Within r²SCAN, Cu3In5Sn (P3m1) is found to have a net magnetic moment of 0.00 μB per formula unit.